{"formula": "In6Ga8Sn", "sg": "R-3", "xc": "r²SCAN", "spectral position of the reflectivity minimum [nm]": 410, "reflectivity at the dip wavelength [%]": 71}
{"formula": "Y3BBi", "sg": "Pm-3m", "xc": "r²SCAN+rVV10", "spectral position of the reflectivity minimum [nm]": 480, "reflectivity at the dip wavelength [%]": 37}
{"formula": "Ga1 Nb1 Ni6", "sg": "P-6m2", "xc": "r²SCAN", "spectral position of the reflectivity minimum [nm]": 460, "reflectivity at the dip wavelength [%]": 60}
{"formula": "Sc2AuSi", "sg": "Amm2", "xc": "r²SCAN", "spectral position of the reflectivity minimum [nm]": 660, "reflectivity at the dip wavelength [%]": 51}